compound & symmetry & case & functional & remark & result \\
\hline
Ba2Sr3Ga5Sn & P-6m2 & neutral Ga vacancy (3-fold site), 33-atom cell & HSE06 hybrid DFT & - & DOS within ~0.4 eV of E$_{F}$ 0.221 states/eV per atom \\
Ta$_{2}$ZrSiC$_{4}$ & P3m1, no. 156 & Y at the Zr position, on 1 of 4 sublattice sites & AM05 & - & DOS within ~0.4 eV of E$_{F}$ 0.430 states/eV per atom \\
Ni$_{3}$Nb$_{2}$Si & P6$_{3}$/mmc, no. 194 & neutral Si vacancy, 36-atom supercell & r²SCAN+rVV10 & doubtful: the average over energy may be far from the value at the Fermi level itself, and can even change the other way & DOS within ~0.4 eV of E$_{F}$ 1.167 states/eV per atom \\
Sn$_{4}$Zn$_{4}$Ca$_{2}$SrBa & C2/m, no. 12 & - & SCAN & doubtful & DOS within ~0.4 eV of E$_{F}$ 0.244 states/eV per atom \\
Al$_{2}$ZrSr$_{2}$BaO$_{9}$ & P-3m1, no. 164 & -1% (0001) biaxial strain & HSE12+SOC & - & DOS within ~0.4 eV of E$_{F}$ 0.364 states/eV per atom; strain energy 2.558 meV per atom; average in-plane stress (σ$_{xx}$ + σ$_{yy}$)/2 (tensile > 0) -3.346 GPa \\
HfY$_{5}$N$_{6}$ & C2/m, no. 12 & neutral Y vacancy (site 3 of 3), 36-atom supercell & AM05 & - & DOS within ~0.4 eV of E$_{F}$ 0.076 states/eV per atom \\
Au7Al5 & C2/m & - & r²SCAN+D3(BJ)-ATM & - & DOS within ~0.4 eV of E$_{F}$ 0.252 states/eV per atom \\
Ca$_{8}$Sb$_{5}$Te & I-4, no. 82 & Pb at the Sb position (site 1 of 2), on 1 of 10 sublattice sites & r2SCAN meta-GGA & doubtful: the average over energy may be far from the value at the Fermi level itself, and can even change the other way & DOS within ~0.4 eV of E$_{F}$ 0.334 states/eV per atom \\
Lu$_{6}$Se$_{5}$ & C2/m, no. 12 & in the unit cell of Sc$_{6}$Se$_{5}$ & r2SCAN meta-GGA & - & DOS within ~0.4 eV of E$_{F}$ 0.478 states/eV per atom; G$_{H}$ 46.45 GPa; E$_{VRH}$ 123.0 GPa; Hill-averaged Poisson ratio 0.324; isotropic aggregate V$_{P}$ 4.169 km s⁻¹; polycrystalline transverse sound velocity 2.128 km s⁻¹ \\
Ni$_{2}$RhScB & P4/mmm, no. 123 & neutral interstitial O, 30-atom supercell & r²SCAN+rVV10 & - & DOS within ~0.4 eV of E$_{F}$ 0.489 states/eV per atom \\
Mo$_{2}$Ta$_{8}$TiHf & P-1, no. 2 & - & rev-vdW-DF2 & - & DOS within ~0.4 eV of E$_{F}$ 1.232 states/eV per atom \\
Ruddlesden–Popper bilayer strontium ruthenate & I4/mmm, no. 139 & biaxially strained by -2.4% in the (001) plane, cell otherwise fixed & DFT (PBEsol) & - & DOS within ~0.4 eV of E$_{F}$ 0.552 states/eV per atom; spin polarization near E$_{F}$ 1.07 %; largest atomic spin magnetic moment 0.508 μ_B \\
Zn$_{2}$Rh$_{4}$Sc$_{2}$B & I4/mmm, no. 139 & - & r2SCAN meta-GGA & - & DOS within ~0.4 eV of E$_{F}$ 0.342 states/eV per atom \\
In$_{3}$Pd$_{2}$Ag$_{4}$Au$_{3}$ & P3m1, no. 156 & - & DFT (PBEsol) & - & DOS within ~0.4 eV of E$_{F}$ 0.331 states/eV per atom \\
Ag$_{3}$Sr$_{7}$ & P6$_{3}$mc, no. 186 & - & HSE06 hybrid DFT & - & DOS within ~0.4 eV of E$_{F}$ 0.714 states/eV per atom \\
Bi$_{2}$SnHg & I-42d, no. 122 & - & DFT (PBEsol) & - & DOS within ~0.4 eV of E$_{F}$ 0.227 states/eV per atom \\
Pt$_{6}$FeCr & Pmma, no. 51 & superlattice with 2/2 periodicity & WC & - & DOS within ~0.4 eV of E$_{F}$ 1.092 states/eV per atom; spin polarization near E$_{F}$ 12.94 %; largest atomic spin magnetic moment 3.344 μ_B \\
AgCoRu$_{6}$ & P4/mmm, no. 123 & Au at the Ag position, on 1 of 4 sublattice sites & DFT (PBEsol) & - & DOS within ~0.4 eV of E$_{F}$ 1.261 states/eV per atom \\
AlW & Pm-3m, no. 221 & - & r²SCAN+D3(BJ)-ATM & - & DOS within ~0.4 eV of E$_{F}$ 1.061 states/eV per atom; polarization-averaged intraband plasma energy 7.806 eV; direction-averaged ρλ 5.041 10⁻¹⁶ Ω m²; energy relative to the P4/nmm phase 480.5 meV per atom \\
V$_{3}$Ta$_{2}$HfN$_{6}$ & P-6m2, no. 187 & - & r2SCAN meta-GGA & - & DOS within ~0.4 eV of E$_{F}$ 0.338 states/eV per atom \\
Pd$_{11}$Hf$_{9}$ & I4/m, no. 87 & - & HISS & - & DOS within ~0.4 eV of E$_{F}$ 0.422 states/eV per atom \\
Hf2NbAl & P4/mmm & neutral Al-on-Hf antisite, 32-atom cell & r²SCAN+rVV10 & - & DOS within ~0.4 eV of E$_{F}$ 0.817 states/eV per atom \\
Pt3TeSSe4 & Cm & - & r²SCAN+D3(BJ) & - & DOS within ~0.4 eV of E$_{F}$ 0.230 states/eV per atom; maximum phonon frequency at Γ (simulation cell) 317.6 cm^-1; excess enthalpy over a mechanical mixture of Cm Pt$_{3}$S$_{2}$Se$_{4}$ and Cm Pt$_{3}$Te$_{2}$Se$_{4}$ 8.044 meV per atom \\
Al$_{2}$AuZr$_{2}$ & P4/mbm, no. 127 & Pd at the Au position, on 1 of 8 sublattice sites & DFT (PBEsol) & - & DOS within ~0.4 eV of E$_{F}$ 0.442 states/eV per atom \\